First-principles data

We ran LDA on Cs4Ba5Na3 (space group Amm2) and found that its unit cell volume is 1444 Å³ and its number of atoms in the cell is 24.
We ran PBE on Ir2Ba3O9 (space group R-3m) and found that its unit cell volume (hexagonal axes, 42 atoms) is 600.6 Å³ and its volume per atom is 14.30 Å³.
We ran r2SCAN+rVV10 on Ru4SrCsAs4 (space group P4/mmm) and found that its unit cell volume (Z = 1) is 217.0 Å³.
When In2Pd6Sc (space group P-62m) is calculated with HSE06, the unit cell volume is 150.7 Å³, the number of formula units Z is 1 and the volume per atom is 16.74 Å³.
When ZrHfCO (space group R3m) is calculated with HSE06, the unit cell volume (hexagonal axes) is 150.0 Å³ and the number of atoms in the cell is 12.
When SrCsBrCl2 (space group Cmcm) is calculated with r2SCAN+rVV10, the unit cell volume (Z = 4) is 689.8 Å³.
When Al4Pd3Fe (space group P4/mmm) is calculated with SevenNet-0 (machine-learned potential), the unit cell volume (8 atoms) is 110.7 Å³ and the volume per atom is 13.83 Å³.
We ran PET-MAD-S 1.6 (machine-learned potential) on Zn2SrSb2 (space group P-3m1) and found that its unit cell volume (Z = 1) is 135.9 Å³.
We ran r2SCAN on Zn4Au5Ge (space group P4/mmm) and found that its unit cell volume is 161.6 Å³, its number of formula units Z is 1 and its volume per atom is 16.16 Å³.
When TaZr4 (space group P-1) is calculated with PBEsol, the unit cell volume is 105.3 Å³ and the number of atoms in the cell is 5.
We ran PET-OMat-S (machine-learned potential) on Ir3SmB (space group Pm-3m) and found that its unit cell volume (5 atoms) is 77.30 Å³.
We ran HISS on AgNbHf2 (space group P4/mmm) (remark: doubtful: it relaxed to a cell whose proportions differ from the given one's by over 8%) and found that its unit cell volume is 81.04 Å³, its number of atoms in the cell is 4 and its volume per atom is 20.26 Å³.
We ran HSE06 on Al3GaAs4 (space group Pmn2_1) and found that its unit cell volume is 367.2 Å³ and its number of formula units Z is 2.
We ran r2SCAN+rVV10 on rhombohedral BiAlO3 (space group R3c) and found that its unit cell volume (hexagonal axes) is 329.7 Å³, its number of formula units Z is 6 and its volume per atom is 10.99 Å³.
When Mg2La2Ag2Si3Ge (space group C2) is calculated with r2SCAN+SOC, the unit cell volume is 413.2 Å³ and the number of formula units Z is 2.
When Ga2Se2Te (space group I4_1md) is calculated with r2SCANh, the unit cell volume (Z = 4) is 580.2 Å³.
When Al3Ga2P3As2 (space group Imm2) is calculated with PBEsol, the unit cell volume is 425.0 Å³ and the number of atoms in the cell is 20.
When ZrMgSe3 (space group C2/m) is calculated with r2SCAN+rVV10, the unit cell volume (20 atoms) is 484.4 Å³.
We ran Stillinger-Weber (force field) on Zn5Se2Te3 (space group R3m) and found that its unit cell volume (hexagonal axes) is 782.6 Å³ and its number of formula units Z is 3.
When CaIn2Se4 (space group I422) is calculated with PET-OMat-S (machine-learned potential), the unit cell volume is 399.3 Å³ and the number of atoms in the cell is 14.
When Ni5Ti (space group Cmmm) is calculated with MACE-MPA-0 (machine-learned potential), the unit cell volume (12 atoms) is 138.4 Å³ and the volume per atom is 11.53 Å³.
When Ge4ICl (space group P3m1) is calculated with r2SCAN+D4, the unit cell volume is 166.9 Å³ and the number of formula units Z is 1.
When SnCaBa2Se2S2 (space group P2/m) is calculated with PET-MAD-S 1.6 (machine-learned potential), the unit cell volume is 239.5 Å³ and the number of atoms in the cell is 8.
When Heusler InAu2Dy is calculated with PBE, the unit cell volume is 342.7 Å³ and the number of atoms in the cell is 16.
When α-copper indium selenide is calculated with SevenNet-l3i5+D3(BJ) (machine-learned potential), the unit cell volume is 390.6 Å³, the number of atoms in the cell is 16 and the volume per atom is 24.41 Å³.
When MnV2Ti (space group Immm) is calculated with r2SCAN, the unit cell volume (8 atoms) is 105.4 Å³.
When Hf2GeSiO8 (space group Pm) is calculated with MACE-MPA-0 (machine-learned potential), the unit cell volume (12 atoms) is 128.5 Å³.
When Gd2OSe2 (space group Pnma) is calculated with PBEsol, the unit cell volume is 438.3 Å³, the number of formula units Z is 4 and the volume per atom is 21.92 Å³.
When FeTi2LaO6 (space group R3) is calculated with PET-OMat-S (machine-learned potential), the unit cell volume (hexagonal axes) is 353.3 Å³ and the number of atoms in the cell is 30.
We ran PET-MAD-S 1.6 (machine-learned potential) on Sn3Si2C3 (space group Pm) and found that its unit cell volume is 134.7 Å³ and its number of atoms in the cell is 8.
When RhCuAl4 (space group Cmmm) is calculated with PBE, the unit cell volume is 201.6 Å³ and the number of atoms in the cell is 12.
We ran r2SCAN on Sc2Si (space group I4/mcm) and found that its unit cell volume (Z = 4) is 243.2 Å³.